Q: What does r2SCAN+D4 give for AuSbTe3 (R3m)?
A: The cell volume V (hexagonal axes) is 418.5 Å³, the number of formula units Z is 3 and the volume per atom is 27.90 Å³.

Q: What does DFT-PBEsol give for rhombohedral ScInO3 (R32, No. 155)?
A: The cell volume V (hexagonal axes) is 369.3 Å³ and the number of atoms in the cell is 30.

Q: What does r2SCAN+U give for ErCrTeO6 (P-31c)?
A: The unit cell volume is 216.9 Å³ and the number of atoms in the cell is 18.

Task: estimate the DFT-PBE result for hexagonal MgSnN2 (P-6m2, No. 187).
Answer: conventional cell volume 53.22 Å³ and number of formula units Z 1

Q: What does PET-OMat-S (machine-learned potential) give for CaLaMg4 (Immm)?
A: The unit cell volume (12 atoms) is 349.1 Å³.

Q: What does r2SCAN+rVV10 give for tetragonal ScTaGe (I4/mmm, No. 139)?
A: The cell volume is 224.8 Å³, the number of formula units Z is 4 and the volume per atom is 18.73 Å³.

Task: estimate the PET-OMAD-S (machine-learned potential) result for trigonal TiNbAu (P-3m1, No. 164).
Answer: cell volume 99.11 Å³ and number of formula units Z 2

Q: What does DFT (LDA) give for tetragonal TlCd (P4/mmm, No. 123)?
A: The volume of the conventional unit cell (Z = 1) is 47.36 Å³ and the volume per atom is 23.68 Å³.

Q: What does DFT-PBEsol give for orthorhombic ZrAuCu2Ni2 (Imm2, No. 44)?
A: The volume of the unit cell is 158.2 Å³ and the number of formula units Z is 2.

Q: What does PET-OMat-S (machine-learned potential) give for Ni3Sn4 (C2/m)?
A: The cell volume is 254.9 Å³ and the number of atoms in the cell is 14.

Q: What does MACE-MPA-0 (machine-learned potential) give for hexagonal CoCuSn3 (P6_3mc, No. 186)?
A: The conventional cell volume (10 atoms) is 198.6 Å³ and the volume per atom is 19.86 Å³.

Q: What does DFT (r2SCAN) give for monoclinic Mn3B4 (C2/m, No. 12)?
A: The unit-cell volume is 113.8 Å³, the number of atoms in the cell is 14 and the volume per atom is 8.130 Å³.

Task: estimate the r2SCAN+rVV10 result for monoclinic CoIrCu4In6 (C2/m, No. 12).
Answer: volume of the unit cell (Z = 2) 384.5 Å³

Q: What does MACE-MPA-0 (machine-learned potential) give for orthorhombic Mg2ZnO3 (Immm, No. 71)?
A: The unit cell volume (12 atoms) is 117.7 Å³ and the volume per atom is 9.808 Å³.

Task: estimate the r2SCAN+rVV10 result for orthorhombic Ag2Hg (Immm, No. 71).
Answer: volume of the conventional unit cell 109.6 Å³ and number of atoms in the cell 6

Q: What does PET-OMat-S (machine-learned potential) give for orthorhombic TaV3Pd4 (Pmm2, No. 25)?
A: The cell volume V is 119.8 Å³ and the number of formula units Z is 1.

Q: What does DFT (r2SCAN) give for In3AlAs2SbP (Cm)?
A: The unit-cell volume is 445.1 Å³, the number of formula units Z is 2 and the volume per atom is 27.82 Å³.

Q: What does DFT (r2SCAN) give for hexagonal AuInSn (P6_3mc, No. 186)?
A: The unit-cell volume (Z = 2) is 145.8 Å³.

Q: What does DFT (r2SCAN) give for orthorhombic KTaO3 (Ima2, No. 46)?
A: The unit cell volume (40 atoms) is 620.8 Å³.

Task: estimate the r2SCAN+rVV10 result for monoclinic Tl3BiI6 (C2/m, No. 12).
Answer: cell volume 846.6 Å³, number of atoms in the cell 20 and volume per atom 42.33 Å³

Task: estimate the DFT (r2SCAN) result for cubic Nb12PtGe3 (Fm-3, No. 202).
Answer: volume of the conventional unit cell (Z = 4) 1093 Å³

Task: estimate the DFT (r2SCAN) result for tetragonal Sc2AuZn2 (I4mm, No. 107).
Answer: conventional cell volume (Z = 2) 178.4 Å³

Task: estimate the DFT (r2SCAN) result for D019 ZrNi3.
Answer: unit cell volume 102.6 Å³, number of atoms in the cell 8 and volume per atom 12.82 Å³

Task: estimate the hybrid DFT (HSE06) result for orthorhombic CaMg3F8 (Immm, No. 71).
Answer: unit cell volume 292.9 Å³ and number of formula units Z 2

Task: estimate the DFT (r2SCAN) result for SnO2 (I-42d).
Answer: volume of the conventional unit cell 269.2 Å³ and number of atoms in the cell 12

Task: estimate the EAM (force field) result for cubic Fe12Co3Ni (Pm-3m, No. 221).
Answer: conventional cell volume (Z = 1) 185.4 Å³

Q: What does DFT (r2SCAN) give for trigonal LaAl2Si2 (P-3m1, No. 164)?
A: The cell volume is 108.9 Å³ and the number of atoms in the cell is 5.

Task: estimate the r2SCAN+rVV10 result for tetragonal Pb2MnO2Cl2 (I4/mmm, No. 139).
Answer: unit cell volume 264.1 Å³ and number of atoms in the cell 14

Q: What does MACE-MPA-0+D3(BJ) (machine-learned potential) give for Al5InN6 (P31m)?
A: The volume of the unit cell is 134.0 Å³, the number of atoms in the cell is 12 and the volume per atom is 11.16 Å³.

Task: estimate the HSE12s result for NbIr2 (I41/amd).
Answer: unit cell volume (12 atoms) 187.3 Å³

Task: estimate the r2SCAN+rVV10 result for Ta3Te5 (P63/mmc).
Answer: volume of the unit cell (16 atoms) 411.4 Å³

Task: estimate the DFT (r2SCAN) result for tetragonal Zr2TiSb (P4/mmm, No. 123).
Answer: unit cell volume (4 atoms) 82.17 Å³ and volume per atom 20.54 Å³